BaO3 (Aea2) by r2SCAN+D3(BJ) -> heat of formation -1.51 eV per atom
Y2Ni3Zn (P63/mmc) by r2SCAN -> heat of formation -0.37 eV per atom